Calculated properties

Q: What does HSE06 + spin-orbit coupling give for the AlGaN (Al content 68.75%)/AlGaN (Al content 81.25%) heterojunction (substrate: GaN(0001)) (remark: this method failed a lab check: barrier for holes)?
A: The valence band lineup (Al0.6875Ga0.3125N measured from Al0.8125Ga0.1875N) is 0.023 eV.